Computed values

Compound, Space group, Method, Result
InNi2Ca2, Cmmm, r2SCAN meta-GGA, volume of the unit cell (10 atoms) 214.1 Å³
AlW, Cmmm, DFT (PBEsol), cell volume (Z = 2) 60.31 Å³; volume per atom 15.08 Å³